crystal	method	valence offset (film less substrate) [eV]	conduction offset (film less substrate) [eV]
GaN(10$\bar{1}$0) [P6$_{3}$mc]/Zr$_{3}$N$_{4}$(100) [Pnma] heterostructure	r2SCAN+rVV10 with HSE06 band edges	-1.10	0.143
Li$_{3}$TaO$_{4}$(20$\bar{1}$) [C2/c]/BaTe$_{3}$(100) [P$\bar{4}$2$_{1}$m] heterostructure	r2SCAN+rVV10 with HSE06 band edges	-3.08	1.69
AlNbO$_{4}$(110) [C2/m]/CuCl(110) [F$\bar{4}$3m] heterostructure	r2SCAN+rVV10 with HSE06 band edges	-3.66	-0.91
4H SiC(10$\bar{1}$0)/CoF$_{2}$(110) [P4$_{2}$/mnm] heterostructure	r2SCAN+rVV10 with HSE06 band edges	1.57	-0.253